Calculated properties

r2SCAN+rVV10 run on rhombohedral He2NiO2 (R-3m) finished: B0 = 28 GPa
r²SCAN run on tetragonal CdPd (P4/mmm) finished: B0 = 130 GPa
r²SCAN run on tetragonal Ru2Ge3 (I4/mmm) finished: B0 = 171 GPa
PBE run on Cu4BrCl3 (P-43m) finished: B0 = 47 GPa
r²SCAN run on cubic TaLi3S4 (P-43m) finished: B0 = 12 GPa
r²SCAN run on tetragonal BeNiThSi2 (I-4m2) finished: B0 = 145 GPa
r2SCAN+rVV10 run on monoclinic TlRbTeO3 (P21/c) finished: B0 = 21 GPa
PBEsol run on rock-salt ScAs finished: B0 = 93 GPa
PBE run on delafossite CoCuO2 (R-3m) finished: B0 = 182 GPa
PET-OMAD-S (machine-learned potential) run on hcp Re (P63/mmc), at 4 GPa finished: B0 = 343 GPa [experimental value: Re (P63/mmc) at ambient pressure: bulk modulus 372 GPa (298 K, isothermal)]
AM05 run on cubic Ag7Li (Fm-3m) finished: B0 = 99 GPa
r²SCAN run on B4 ZnO finished: B0 = 150 GPa [experimental value: bulk modulus 143 GPa (hexagonal, polycrystal, 293 K)]
PBEsol run on trigonal ZnSiN2 (P3m1), +1% (0001) biaxial strain finished: B0 = 175 GPa
rVV10 run on rhombohedral Cd2AsPSe6 (R3) finished: B0 = 30 GPa
r²SCAN run on tetragonal MoScB3 (I41/amd) finished: B0 = 253 GPa
r²SCAN run on rhombohedral BePbO3 (R-3c) finished: B0 = 162 GPa
PBEsol run on trigonal CuLiClBr (P3m1) finished: B0 = 38 GPa
PBEsol run on tetragonal TiZr2NbN4 (P4/mmm) finished: B0 = 289 GPa
r²SCAN run on orthorhombic OsLiB (Pnma), spin polarization neglected finished: B0 = 178 GPa
PBEsol run on trigonal GaSrSiH (P3m1), +2% (0001) biaxial strain finished: B0 = 48 GPa
PBE run on rock-salt PbTe (Fm-3m) finished: B0 = 40 GPa [experimental value: bulk modulus 38.9 GPa (NaCl-type, 298 K, X-ray diffraction)]
PBEsol run on Cs2SnBr5Cl (I4mm) finished: B0 = 11 GPa
PBEsol run on cubic antiperovskite AuK3O, -0.5% (001) biaxial strain finished: B0 = 22 GPa
r2SCAN+rVV10 run on RuSe2 (Pa-3) finished: B0 = 155 GPa